Q: What does a constant relaxation time in r²SCAN with spin-orbit coupling give for monoclinic HgO2 (mercury peroxide) (space group C2/m)?
A: The Seebeck coefficient without doping at 600 K is -14 μV/K, the Seebeck coefficient with 10²⁰ electrons per cm³ at 600 K from the bands alone is -177 μV/K and the Seebeck coefficient with 10²⁰ holes per cm³ at 600 K from the bands alone is 197 μV/K.